Mo0.75W0.25S2 on WS2 / r²SCAN+rVV10 / binding energy per unit area: 17.95 meV Å⁻² / interlayer spacing: 3.397 Å / interfacial dipole step ΔV: 0.028 eV
In2Se3-tet/MoSi2N4 bilayer / r²SCAN+rVV10 / binding energy per unit area: 15.87 meV Å⁻² / interlayer spacing: 3.35 Å / interfacial dipole step ΔV: 0.11 eV